Crystal, Space group, Method, Reflectance (λ = 450 nm) [%], Reflectance (λ = 550 nm) [%], Reflectance (λ = 633 nm) [%], Reflectance (λ = 650 nm) [%]
Ca₂MgRh₄As₃, P4̄m2, r2SCAN, 47, 57, 55, 56
Mg₂RhGe, R3m, r2SCAN, 45, 54, 61, 61
MgCuZn11, C2/m, r2SCAN, 79, 77, 77, 77
CaMg₂Pd₂Ge₂, R3̄m, r2SCAN, 36, 44, 59, 61
SrScMg₄, F4̄3m, r2SCAN, 59, 47, 36, 38
Y₃Mg₃Ag₂Ga, P6̄2m, r2SCAN, 60, 61, 61, 60
Y₃CBi, P4/mbm, r2SCAN, 32, 32, 39, 42
LaNiZn2Ga, P4/mmm, r2SCAN, 49, 55, 53, 54
SnSbAs, P3m1, r²SCAN+rVV10, 89, 90, 90, 90
Ag₃Au₄Al₂, C2/m, r2SCAN, 63, 69, 74, 75
Tm₂Os₃Ga₁₀, P4/mbm, r2SCAN, 46, 46, 45, 45
Sc₂Pt₂Ag, P4/mbm, r2SCAN, 44, 48, 60, 62
HfTiZnIn, P4mm, r2SCAN, 47, 49, 52, 52
ZrRh5Ga4, P4/mmm, r2SCAN, 47, 49, 52, 52
Ti₄C₃, R3̄m, r2SCAN, 48, 45, 49, 49
La₅Pt₆, Cmmm, r2SCAN, 49, 46, 45, 45
TiCuAg, P4/nmm, r2SCAN, 56, 69, 69, 69
Pd₄Cu₃As₂, P3̄m1, r2SCAN, 47, 51, 51, 53
La₂Ir₃CuSn₄, P4̄m2, r2SCAN, 42, 46, 51, 52
Pt₆AgIn₈, R3̄, r2SCAN, 54, 57, 58, 57
Y₄ScS₅, I4/mmm, r2SCAN, 39, 73, 83, 85
Ba₃Pd₉Sn₂, Immm, r2SCAN, 48, 49, 52, 52
HfNbAu₆, C2/m, r2SCAN, 43, 47, 51, 52
SrZr₅N₇, Cmcm, r2SCAN, 28, 22, 18, 17